First-principles data

When triclinic Cm3Os2O10 (P-1, #2) is calculated with r²SCAN, the unit cell volume (15 atoms) is 188.2 Å³.
We ran HSEsol+SOC on tetragonal BaPtNiAs2 (I-4m2, #119) and found that its unit cell volume is 206.0 Å³ and its number of atoms in the cell is 10.
When Bi4Si3O12 (I-43d) is calculated with vdW-DF-cx, the unit cell volume (Z = 4) is 1085 Å³.
We ran MACE-MPA-0 (machine-learned potential) on orthorhombic MnCo3 (Pmmm, #47) and found that its unit cell volume is 44.72 Å³ and its number of atoms in the cell is 4.